Computed values

r2SCAN+rVV10 run on C12H17NO3 (P-1) finished: occupation n_2p per N atom = 3.2, barycentre of the filled part of the N 2p band referenced to the valence band edge E_v = -4.59 eV
r²SCAN run on Be2 N2 Sr1 (I4/mcm, no. 140), at 600 K finished: frequency ω at which the normalized cumulative κ_L reaches 50% = 292 1/cm, frequency ω at which the normalized cumulative κ_L reaches 90% = 584 1/cm